AgBS₂ in P2₁ | DFT-r2SCAN (remark: signs depend on the cell's orientation) | r43 -5.48 pm/V | r32 -5.21 pm/V | r22 1.62 pm/V | r12 1.42 pm/V | r63 1.32 pm/V | r61 0.81 pm/V
O₂₄P₆Sn₃W in R3 | DFT-r2SCAN (remark: signs depend on the cell's orientation) | r33 1.40 pm/V | r13 -1.24 pm/V | r22 -1.14 pm/V | r11 0.78 pm/V | r51 -0.28 pm/V | r41 -0.08 pm/V
GeHf₂O₈Zr in I4̄2m | DFT-r2SCAN (remark: signs depend on the cell's orientation) | r41 -1.68 pm/V | r63 -0.91 pm/V
zinc sulphide (ZnS) in P3m1 | DFT-r2SCAN (remark: signs depend on the cell's orientation) | r33 2.06 pm/V | r13 -1.00 pm/V | r51 -1.00 pm/V | r22 0.00 pm/V
O₄STe in Cc | DFT-r2SCAN (remark: signs depend on the cell's orientation) | r11 -15.3 pm/V | r53 -11.4 pm/V | r51 -10.1 pm/V | r13 -8.59 pm/V | r31 -6.49 pm/V | r21 -2.77 pm/V
AsCaMgPSr in Cmc2₁ | r2SCAN and r2SCAN+rVV10 (remark: signs depend on the cell's orientation) | r33 1.75 pm/V | r23 -1.57 pm/V | r42 -1.17 pm/V | r13 -0.52 pm/V | r51 0.37 pm/V
C₂H₃InO₅ in I4̄2d | r2SCAN and r2SCAN+rVV10 (remark: signs depend on the cell's orientation) | r41 0.22 pm/V | r63 0.14 pm/V
GeP₂Se₆ in R3 | r2SCAN and r2SCAN+rVV10 (remark: signs depend on the cell's orientation) | r33 4.08 pm/V | r11 -0.55 pm/V | r22 -0.53 pm/V | r13 -0.04 pm/V | r51 -0.02 pm/V | r41 -0.01 pm/V
AsFO in P2₁ | r2SCAN and r2SCAN+rVV10 (remark: signs depend on the cell's orientation) | r52 1.05 pm/V | r63 0.93 pm/V | r12 0.91 pm/V | r43 -0.72 pm/V | r41 0.66 pm/V | r22 -0.46 pm/V
Al₂Ca₄MgO₁₄Si₃ in P1 | DFT-r2SCAN (remark: signs depend on the cell's orientation) | r53 0.81 pm/V | r33 0.75 pm/V | r31 0.57 pm/V | r23 0.45 pm/V | r12 0.42 pm/V | r43 -0.38 pm/V
ordered Mg₀.₂Zn₀.₈O in P3m1 | DFT-r2SCAN (remark: signs depend on the cell's orientation) | r33 -3.96 pm/V | r13 1.43 pm/V | r51 1.38 pm/V | r22 -0.12 pm/V
BaBeFO₄P in Cc | DFT-r2SCAN (remark: signs depend on the cell's orientation) | r13 1.25 pm/V | r42 1.13 pm/V | r51 1.02 pm/V | r11 0.43 pm/V
Ag₃AuS₂ in R32 | DFT-r2SCAN (remark: signs depend on the cell's orientation) | r11 -9.88 pm/V | r41 -1.09 pm/V
As₂CuO₇Sc in C2 | DFT-r2SCAN (remark: signs depend on the cell's orientation) | r12 0.85 pm/V | r32 -0.36 pm/V